CsLuNiO₃ in Cmcm, no. 63 / r2SCAN+U / electron effective mass along [100]: 3.0 m0 / conduction-band effective mass along b: 9.0 m0 / electron mass parallel to the c-axis: 20 m0
Pb₄MgSe₅ in R3̄m, no. 166 / r2SCAN+rVV10 / conduction-band effective mass parallel to the ab plane: 0.32 m0 / electron mass parallel to the c-axis: 0.17 m0
AgFeSi2O6 in C2/c / r2SCAN+U / effective mass of electrons at an angle of 6° to the normal of the (100) plane: 31 m0
Ra₂CoNbO₆ in I4/mmm, no. 139 / r2SCAN+U / conduction-band effective mass parallel to the ab plane: 6.5 m0 / electron mass parallel to the c-axis: 3.4 m0
Zn2Ti3O8 in R-3m / DFT (r2SCAN) / conduction-band effective mass parallel to the ab plane: 1.0 m0 / electron mass parallel to the c-axis: 0.86 m0
TiV₂O₆ in C2/m, no. 12 / r2SCAN+U / electron effective mass along [100]: 2.8 m0 / conduction-band effective mass along b: 3.9 m0 / electron effective mass perpendicular to the ab plane: 25 m0
CsErSiS₄ in P2₁2₁2₁, no. 19 / r2SCAN+rVV10 / conduction-band effective mass along b: 0.81 m0 / electron effective mass along [100]: 1.3 m0
SnH₂F₄ in Cc, no. 9 / r2SCAN+rVV10 / effective mass m_n* for electrons 9° away from the a axis: 0.96 m0 / conduction-band effective mass along b: 1.7 m0 / electron mass 9° off the ab-plane normal: 4.6 m0